TbInO3 (space group P63cm) / r²SCAN / position of the strongest Raman peak 607 cm⁻¹ / percentage contribution of the strongest mode to the total integrated Raman intensity 42 / scattering efficiency of the strongest Raman line 170 ×10⁻⁹ per cm per sr / sum of the scattering efficiencies of all Raman lines 420 ×10⁻⁹ per cm per sr / isotropic average of the electronic dielectric tensor 4.10